Calculated properties

At the r2SCAN level, KCa2(HPO4)(H2PO4)3·2H2O (space group P1) shows an elastic stiffness constant C24 of -9.2 GPa, an elastic stiffness constant C25 of 5.6 GPa, an elastic stiffness constant C26 of -11.1 GPa, an elastic stiffness constant C34 of -3.2 GPa, an elastic stiffness constant C35 of 0.4 GPa and an elastic stiffness constant C36 of 7.5 GPa.
At the r2SCAN level, tetragonal BaPtSn2Ge (space group #107) shows a worst-axis resistivity scaling figure of merit ρ0 × λ of 26.3 ×10⁻¹⁶ Ω m².
According to r2SCAN+U, orthorhombic Sr2Ti2O5 (space group #65) has a maximum local spin magnetic moment μ_spin within a sphere of 0.45 Bohr magnetons.
At the r2SCAN level, the VPt3/gallium nitride (10-10) interface shows an areal energy density of the interface of 1.41 J m⁻².